- (110)-oriented tetragonal NbV$_{2}$Mo surface (P4/mmm), 8.7 Å thick film: MS-B86bl work function 4.4 eV
- α-VO(SO$_{4}$): r2SCAN+U+rVV10 (remark: the magnetic order is undecided) net magnetic moment 0.1 μB/atom
- orthorhombic TiMo$_{2}$Cr$_{2}$ (Cmcm): r²SCAN states at the Fermi level 0.71 per eV per atom
- triclinic NaTi$_{4}$O$_{8}$ (P-1): r2SCAN+U mean electron effective mass 10.00 m_e
- tetragonal MnGa$_{2}$ (P4/mmm): GGA-PBEsol plasma energy (carriers by spin, each) 2.7 eV, states at Fermi level (carriers by spin, each) 0.34 per eV per atom, electron phonon coupling lambda (carriers by spin, each) 0.36, transport electron phonon coupling (carriers by spin, each) 0.36
- CaCu6Sb4 (P-6): r²SCAN states at the Fermi level per eV per atom of its element (Ca 3d) 0.29, states at the Fermi level per eV per atom of its element (Cu 3d) 0.13, states at the Fermi level per eV per atom of its element (Sb 5s) 0.063, states at the Fermi level per eV per atom of its element (Sb 5p) 0.54
- tetragonal ZrTaVO$_{6}$ (P4$_{2}$nm): r2SCAN+U bulk over shear modulus 2.46, longitudinal sound speed 7.21 km/s, transverse sound speed 3.70 km/s, mean sound speed 4.15 km/s, Debye temperature 544 K, minimum lattice thermal conductivity 1.6 W/(m K)
- rhombohedral TlTbTe$_{2}$ (R-3m), electrons in the conduction band: r2SCAN+SOC (remark: The undoped crystal's own electrons and holes change the coefficient by 10 μV/K or more up to 10¹⁸ per cm³ at 600 K and up to 10¹⁹ at 900 K, and the second set's often at heavier doping and lower temperature too. Those values hang on the gap, and on giving electrons and holes the same relaxation time. r2SCAN usually makes a gap too narrow. In the DFT code and without spin-orbit coupling, HSE06 gives these bands a gap of 0.94 eV) Seebeck coefficient at 600 K (doping 1e+18 per cm³) -654 μV/K, Seebeck coefficient at 600 K (doping 1e+19 per cm³) -490 μV/K, Seebeck coefficient at 600 K (doping 1e+20 per cm³) -293 μV/K, Seebeck coefficient at 600 K (doping 1e+21 per cm³) -105 μV/K
- Sc4CuC2Sb (P-6m2), 121Sb Mössbauer spectrum: r²SCAN isomer shift against InSb (Sb) -0.83 mm/s, quadrupole coupling (Sb) 15.80 mm/s, field gradient Vzz (Sb) -36.0 ×10²¹ V/m², field gradient's asymmetry (Sb) 0.00
- MgCd2S2Te (P3m1): r²SCAN computed band gap 0.6 eV
- Sr2NiCu (Amm2): HSE lowest optical phonon at the zone centre (negative if imaginary) 84.52 cm⁻¹
- monoclinic C$_{4}$H$_{6}$N$_{2}$Te$_{3}$ (P2$_{1}$/c): r2SCAN+D3(BJ) volume 16 Å³/atom
- L12 TmIn$_{3}$(100)/cubic SrTe(100): r2SCAN+rVV10 with HSE06 band edges (remark: this method failed a lab check: a barrier's change between two metals on one substrate; 4f levels left out) electron barrier 0.271 eV, hole barrier 1.93 eV
- monoclinic AgCo(SeO$_{4}$)$_{2}$ (C2/m): r2SCAN+U field gradient Vzz (Ag) 12.9 ×10²¹ V/m², field gradient's asymmetry (Ag) 0.28, field gradient Vzz (Co) -8.75 ×10²¹ V/m², field gradient's asymmetry (Co) 0.19, quadrupole coupling size (Co) 88.8 MHz, highest NQR line (Co) 19.0 MHz
- glassy As$_{31}$Ag$_{11}$S$_{58}$: r2SCAN+rVV10 (remark: a learned potential made the glass) density 3.72 g/cm³
- trigonal CsKSnF$_{6}$ (P312): r²SCAN formation energy -3.0 eV/atom